Calculated properties

rhombohedral thorium nitride fluoride (ThNF) in R3̄m, No. 166 by r2SCAN+D4 → lowest zone-center optical phonon frequency 100 1/cm, highest Γ-point phonon frequency including LO–TO splitting 631 1/cm, lowest principal value of static ε_r 15.65